Simulation summary

formula, space group, system, method, remark, result
RbSb2 (rubidium antimonide), No. 12, "Ge on the Sb site, Wyckoff position 4i (0.1, 0, 0.61), at the chemical potential limit that most favours the defect", r²SCAN+rVV10 with HSE06 band edges, -, formation energy for EF in the middle of the band gap 0.27 eV
ordered K0.5Rb0.5F2, No. 65, -, r²SCAN, -, crystal density 3.159 g/cm^3; average distance from each atom to its closest neighbor 2.211 Å; average nearest-neighbor distance around Rb (CN = 10) 2.822 Å; average nearest-neighbor distance around K (CN = 10) 2.818 Å
Mo-Cr compound Mo4Cr3, No. 139, "W on the Cr site (8-fold site), 1 in every 15 substituted", GGA-PBEsol, -, density of electronic states g(E) within roughly 0.4 eV on either side of the Fermi level 0.824 states/eV per atom
Ga2BiSbO8, Cmmm, -, GGA-PBEsol, without LO-TO splitting, maximum zone-center phonon frequency (no LO-TO splitting) 728 cm^-1
Fm-3m Pt (111)/Im-3m Ta (110) stack, -, -, r²SCAN+rVV10, -, work of separation 5.97 J m⁻²; shortest film–substrate distance 2.53 Å; ΔΦ (Pt relative to Ta) 0.733 eV
"non-crystalline silicon boron oxynitride (B/(Si+B) = 0.22, N/(N+O) = 0.7)", -, -, r²SCAN+rVV10, a learned potential made the glass, volumetric mass density 2.76 g/cm^3
Sr3Lu4O9 (strontium lutetium oxide), No. 146, -, r²SCAN, -, electron effective mass m* 0.42 m0
Br4 I2 K2 Pa1, No. 12, -, r²SCAN+rVV10, -, average QTAIM atomic volume of K 23.8 Å3; average QTAIM atomic volume of Pa 21.1 Å3; average QTAIM atomic volume of I 52.5 Å3; average QTAIM atomic volume of Br 41.6 Å3
ScInTe3 (scandium indium telluride), No. 11, -, PET-MAD-S 1.6+D3(BJ) (machine-learned potential), -, lowest optical phonon frequency at Γ (imaginary shown as negative) 23.86 cm^-1
Ba3Cu3Si2 (barium copper silicide), No. 166, -, r²SCAN, -, unscreened Drude plasma energy 3.14 eV; smallest principal Drude plasma energy ħω_p 3.00 eV; energy of the lowest plasmon mode 10.74 eV; solar absorptance of an opaque sample 55 %; VLT (10 nm film) 34 %; spectral width of the indefinite-permittivity range 0.00 eV
LiYbAlF6 (lithium ytterbium aluminum fluoride), No. 163, conduction electrons, HSE06 with spin–orbit coupling, -, maximum power factor divided by relaxation time at room temperature 3.0 ×10¹⁰ W/(m K² s); maximum power factor divided by relaxation time at 600 K 9.2 ×10¹⁰ W/(m K² s); maximum power factor divided by relaxation time at 900 K 17 ×10¹⁰ W/(m K² s)
CaAgBiF6 (calcium silver bismuth fluoride), No. 102, -, r²SCAN, -, largest electronic linear electro-optic coefficient r^el 0.73 pm/V
Sc-Hf-Zr compound Sc3HfZr, No. 12, -, r²SCAN, -, R(450 nm) 53 %; R(550 nm) 55 %; R(633 nm) 55 %; R(650 nm) 55 %
La-Mg-Sn compound LaMg5Sn2, No. 71, -, r²SCAN, -, unscreened plasma frequency 3.29 eV; rms band velocity at the Fermi level 5.41 ×10⁵ m/s; ρ0λ product 26.9 ×10⁻¹⁶ Ω m²; lowest Drude plasma frequency 2.03 eV; maximum plasma energy ħω_p 4.12 eV; ρλ product along the best axis 19.3 ×10⁻¹⁶ Ω m²
C52H46Se4, No. 2, -, sX-LDA, -, calculated electronic band gap 2.4 eV
Cr1 Hg1 O8 Se2, No. 12, -, HSE, -, calculated electronic band gap 1.2 eV
Sr2ZrPbO6 (strontium zirconium lead oxide), No. 87, in the Sr2ZrRuO6 lattice, HSE, -, calculated electronic band gap 4.6 eV
Ra3Ir2H12 (radium iridium hydride), No. 164, 193Ir Mössbauer resonance, r²SCAN, -, δ(Ir) relative to metallic Ir 0.41 mm/s
BeZn5Te6 (beryllium zinc telluride), No. 156, -, DD-RSH-CAM, -, calculated electronic band gap 2.8 eV
C14H13BrF4N2O, No. 2, -, r²SCAN+rVV10, -, NN C–Br separation 1.88 Å
ZrV3S6 (zirconium vanadium sulfide), No. 182, -, HSE, -, calculated electronic band gap 1.0 eV
mullite-type Bi2Ga2Al2O9, -, -, r²SCAN, -, elastic tensor component C11 173 GPa; elastic tensor component C12 91.5 GPa; elastic tensor component C13 60.8 GPa; elastic tensor component C22 191 GPa; elastic tensor component C23 71.8 GPa; elastic tensor component C33 242 GPa
Pm-3m LaMg (100)/Fm-3m LaS (100) stack, -, -, r²SCAN+rVV10, -, work of separation 1.13 J m⁻²; shortest film–substrate distance 2.90 Å; ΔΦ (LaMg relative to LaS) 0.508 eV
Cr2BeB2 (chromium beryllium boride), No. 127, -, r²SCAN, -, real dielectric function ε1(633 nm) 12; ε″(633 nm) 26
RbPt2S3 (rubidium platinum sulfide), No. 166, "Se on the S site, under the most favorable growth conditions for the defect", r²SCAN with HSE06 band edges, -, charge-state 0 formation energy (EF at the VB maximum) 0.06 eV; charge-state -1 formation energy (EF at the VB maximum) 2.59 eV; charge-state -2 formation energy (EF at the VB maximum) 5.37 eV
C12H9Cl3INO, No. 2, -, r²SCAN+rVV10, -, principal EFG component Vzz at the O site 14.7 ×10²¹ V/m²; EFG asymmetry parameter η at the O site 0.61; magnitude of e²qQ/h at the O site 9.09 MHz; highest-frequency O NQR line 2.56 MHz; principal EFG component Vzz at the N site -7.71 ×10²¹ V/m²; EFG asymmetry parameter η at the N site 0.29
ZrVN (zirconium vanadium nitride), No. 156, -, HSE, -, lowest optical phonon frequency at Γ (imaginary shown as negative) 139.0 cm^-1
Cr6FePd5, Immm, -, PET-OMat-S (machine-learned potential), without LO-TO splitting, maximum zone-center phonon frequency (no LO-TO splitting) 242 cm^-1
non-crystalline Se0.5As0.27Sb0.23, -, -, r²SCAN+rVV10, a learned potential made the glass, mass per unit volume 4.974 g/cm^3; tensile modulus 19.008 GPa; ⟨CN⟩ 2.573; bond length (mean) 2.561 Å; formation energy per atom (E_form) -0.085 eV atom⁻¹
C16H14NPS2, No. 7, -, r²SCAN+rVV10 shifted to the HSE06 gap, -, photon energy at which the direct absorption coefficient reaches 1 μm⁻¹ 3.80 eV; calculated offset of the absorption onset above the band gap 0.04 eV; photon energy at which the direct absorption coefficient reaches 10 μm⁻¹ 3.80 eV; direct optical absorption coefficient α at λ = 589 nm 0.00 per μm; η_max of an ideal 0.5 μm thick solar cell (direct transitions only) 0.3 %
BaPd8P4 (barium palladium phosphide), No. 87, -, r²SCAN, -, spectral width of the indefinite-permittivity range 0.00 eV; mean imaginary dielectric constant ε₂ due to interband transitions at wavelengths of 800 to 2500 nm 38
As1 O5 P1, No. 15, mobile holes (h⁺), r²SCAN with spin–orbit coupling, -, maximum power factor divided by relaxation time at room temperature 16 ×10¹⁰ W/(m K² s); maximum power factor divided by relaxation time at 600 K 25 ×10¹⁰ W/(m K² s); maximum power factor divided by relaxation time at 900 K 28 ×10¹⁰ W/(m K² s)